As$_2$BaCa$_2$O$_8$ in R$\bar{3}$, #148, n-type carriers
functional: HSE06 + SOC
highest power factor over relaxation time (300 K): 2.7 ×10¹⁰ W/(m K² s)
highest power factor over relaxation time (600 K): 7.5 ×10¹⁰ W/(m K² s)
highest power factor over relaxation time (900 K): 13 ×10¹⁰ W/(m K² s)

KTlO in C2/m, holes
functional: HSE06 + SOC
highest power factor over relaxation time (300 K): 11 ×10¹⁰ W/(m K² s)
highest power factor over relaxation time (600 K): 26 ×10¹⁰ W/(m K² s)
highest power factor over relaxation time (900 K): 39 ×10¹⁰ W/(m K² s)